Calculated properties

PBE predicts that LiCu3O8 (space group Amm2) has a volume of the unit cell (Z = 2) of 277.2 Å³.